Simulation summary

Q: What does r²SCAN give for orthorhombic Ba$_2$Ga$_3$Si (#69)?
A: The energy above hull is 0.0 meV/atom, the cohesive energy is 3.46 eV/atom, the states at Fermi level is 0.40 per eV per atom, the unenhanced Sommerfeld coefficient is 5.70 mJ/(mol K²) and the density is 5.09 g/cm³.